Simulation summary

BaY2S4 (Cmcm) was studied in r2SCAN+rVV10, where its formation energy per atom equals -2.48 eV per atom.

calcium iridium zinc silicide (Ca2Ir2ZnSi) (No. 99) was studied in TM (remark: doubtful: it includes the strain energy of another functional's geometry), where its formation energy per atom equals -0.54 eV per atom.

MgMn2O(PO4)2 (No. 62) was studied in r2SCAN+U, where its formation energy per atom equals -2.44 eV per atom.

Within r2SCAN+rVV10, rubidium magnesium scandium chloride (RbMgScCl6) (No. 163) is found to have a formation energy per atom of -2.39 eV per atom.

Within SevenNet-l3i5 (machine-learned potential), KNaLiVSe4 (No. 82) is found to have a formation energy per atom of -0.98 eV per atom.

Within vdW-DF, strontium zirconium oxide (Sr6ZrO8) (No. 225) is found to have a formation energy per atom of -3.27 eV per atom.

InAlBP3 (No. 31) was studied in r2SCAN+SOC (remark: doubtful: it includes the strain energy of another functional's geometry), where its formation energy per atom equals -0.31 eV per atom.

ordered TlTa0.5Nb0.5OBr4 (No. 1) was studied in rev-vdW-DF2, where its formation energy per atom equals -1.53 eV per atom.

Within r²SCAN, MnPtAu2 intermetallic (No. 139) is found to have a formation energy per atom of -0.33 eV per atom.

Within r²SCAN, V2NiCu intermetallic (No. 129) is found to have a formation energy per atom of -0.08 eV per atom.

Within r²SCAN, hafnium iron silicide (Hf2FeSi2) (No. 127) is found to have a formation energy per atom of -0.70 eV per atom.

CuGaCl4 (I-4) was studied in MACE-MPA-0 (machine-learned potential), where its formation energy per atom equals -1.05 eV per atom.